- Mn3Co4Al (space group Im-3m), (110) surface, slab: large: DFT (r2SCAN) adsorption energy of C by r2SCAN 1.39 eV, adsorption energy of O by r2SCAN -1.11 eV, adsorption energy of C less that of O by r2SCAN 2.50 eV